## BaCdPb (P63/mmc)
r2SCAN+rVV10 results
density ρ: 7.29 g/cm³
E_coh per atom: 2.81 eV/atom
D(E_F): 0.07 per eV per atom

## GeIr3Zn2 (No. 189)
r²SCAN results
net magnetization: 0.00 μB/atom

## CoH6K3O6 (No. 167)
HSE results
calculated minimum vertical gap between the valence and conduction bands: 5.17 eV

## Na3BO3 (trisodium borate) (No. 14)
r²SCAN results
electronic contribution to the dielectric constant: 2.34
wavenumber of the softest optical phonon: 68 cm^-1
highest zone-centre vibrational frequency including the LO shift: 1313 cm^-1
Pekar factor 1/ε_∞ − 1/ε_0: 0.259

## Cl3I3Sc4 (No. 8)
r2SCAN+rVV10 results
density ρ: 3.77 g/cm³
energy above the convex hull of competing phases: 31 meV/atom
E_coh per atom: 4.11 eV/atom

## RbPbCl3 (rubidium lead trichloride) (No. 62)
r2SCAN+rVV10 results
density ρ: 4.09 g/cm³
energy above the convex hull of competing phases: 27 meV/atom
E_coh per atom: 3.37 eV/atom

## AlB3N4 (No. 186)
GGA-PBEsol results
highest phonon frequency at q = 0 for the cell used in the calculation: 1046 cm^-1
mixing energy relative to AlN and BN in the P63mc structure: 218.5 meV/atom

## BH3Na (No. 186), element: Na, temperature: 600, vacancies: 2
PET-MAD corrected by r2SCAN, by classical dynamics results
base-10 logarithm of the sodium tracer diffusivity D* (or its upper bound) at 600 K and 2% vacancies on the Na sublattice, by MD using a DFT-corrected machine-learning potential: -6.48 cm²/s
log₁₀ of the 600 K Na ionic conductivity σ (Na vacancy fraction 2%, may be an upper limit): -1.60 log₁₀ of S/cm
activation energy of sodium self-diffusion with 2% vacancies on the sodium sublattice from molecular dynamics with a DFT-corrected interatomic potential: 0.27 eV

## CsCoO2 (Cc)
r²SCAN results
density ρ: 5.20 g/cm³
energy above the convex hull of competing phases: 43 meV/atom
E_coh per atom: 4.18 eV/atom

## SrNiP (P63/mmc), element: Ni
r²SCAN results
average screening-induced shift of the nickel 2p3/2 level: -0.18 eV

## GeIrSc (No. 46)
r²SCAN results
rms Fermi velocity: 4.24 10⁵ m/s

## Cd3Mn5O12 (No. 1)
GGA-PBE results
maximum local magnetic moment: 3.76 μB
magnetisation μ_0M: 0.05 T
energetic preference for ferromagnetism over the lowest-lying alternative ordering: -42 meV per magnetic atom

## trirutile-type F6Fe2Li
r²SCAN results
density ρ: 3.92 g/cm³
E_coh per atom: 4.51 eV/atom

## Ag2CuSn (I-4m2)
PET-MAD-S 1.6 (machine-learned potential) results
remark: doubtful: it relaxed to a cell whose proportions differ from the given one's by over 8%; without LO-TO splitting
highest Γ-point phonon frequency: 154 cm^-1

## FeHfNa2S4 (No. 82)
r²SCAN results
maximum local magnetic moment: 3.31 μB
magnetisation μ_0M: 0.00 T
energetic preference for ferromagnetism over the lowest-lying alternative ordering: -14 meV per magnetic atom

## MgO (magnesia) (No. 225), -1.5% biaxial strain in the (001) plane, other dimensions held
GW (G0W0 from PBE) results
calculated E_gap: 7.50 eV
observed: unstrained MgO (Fm-3m): band gap = 7.8 eV (direct)

## CrF6Ni (No. 87)
r2SCAN+U fit to orders results
spin-wave bandwidth (total-energy mapping method): 78 meV
paramagnetic Curie temperature θ_p by total-energy mapping of magnetic orders: 150 K
D_sw (energy-mapping method): 90 meV Å²

## Os2SiTa2 (No. 164)
r²SCAN results
density ρ: 15.05 g/cm³
E_coh per atom: 7.68 eV/atom
D(E_F): 0.24 per eV per atom

## Pb4STe3 (No. 221)
r2SCAN+rVV10 results
density ρ: 7.96 g/cm³
energy above the convex hull of competing phases: 63 meV/atom
E_coh per atom: 3.35 eV/atom

## F6K2MgPd (No. 123)
r²SCAN results
maximum local magnetic moment: 1.24 μB
magnetisation μ_0M: 0.00 T
energetic preference for ferromagnetism over the lowest-lying alternative ordering: -311 meV per magnetic atom

## half-Heusler NiSbZn
GGA-PBEsol results
electron-phonon resistivity at 300 K along the direction of highest conductivity: 7.68 μΩ·cm
ρ_max/ρ_min over crystal directions: 1.00
phonon-limited electrical resistivity at 77 K from the Ziman formula: 1.28 μΩ·cm
temperature coefficient of the phonon-limited resistivity at 300 K: 0.36 % per K
τ_Drude(300 K): 14.1 fs
plasma frequency (PBEsol): 6.72 eV

## Cu2MgSi2 (No. 139)
GGA-PBEsol results
density ρ: 4.67 g/cm³
D(E_F): 0.32 per eV per atom

## SrZn5 (P6/mmm), on the lattice of SrAg5
WC results
calculated E_gap: 0.00 eV

## SiS2 (silicon disulfide) (No. 22)
r2SCANh results
calculated minimum vertical gap between the valence and conduction bands: 3.36 eV
density ρ: 1.95 g/cm³
observed: SiS2 (Ibam): density = 2020 kg/m³, or 2.02 g/cm³ (298 K)

## Li2AuGa (F-43m)
r²SCAN results
D(E) averaged from about 0.2 eV below to about 0.2 eV above E_F: 0.285 states/eV per atom
average electron speed at the Fermi level: 10.82 10⁵ m/s

## CrCuF6 (No. 2)
r2SCAN+U results
net magnetization: 0.38 μB/atom

## GaBAs2 (R3m)
GGA-PBEsol results
remark: doubtful: the gap is so narrow that the bands may be inverted
CBM effective mass: 0.33 m₀

## Ba3In4Ir7Zn4 (No. 65)
r²SCAN results
shear modulus of elasticity: 40 GPa
Young's modulus: 108 GPa

## rhombohedral PZO (No. 161)
HSE results
calculated E_gap: 4.07 eV

## Co5Pa4Sn5Th (No. 82)
r²SCAN results
E_form: -0.39 eV/atom

## Cd2CuLuSe4 (No. 156), temperature: 300, bands: hse06, carriers: electrons, doping: 19
AMSET (r2SCAN's bands fitted to HSE06's, with spin-orbit coupling) results
AMSET electron mobility along the second-best axis at 300 K: 262 cm² V⁻¹ s⁻¹
polar optical phonon (POP) fraction of intrinsic electron scattering at 300 K: 97 %
polar optical phonon scattering rate of electrons in the pure crystal at 300 K: 38.1 per ps
σ (AMSET, n_e = 10¹⁹ cm⁻³, T = 300 K): 497 S/cm
AMSET thermopower at n = 10¹⁹ cm⁻³ and T = 300 K: -124 μV K⁻¹

## B2N3Sc2Y (No. 65)
GGA-PBEsol results
E_form: -1.48 eV/atom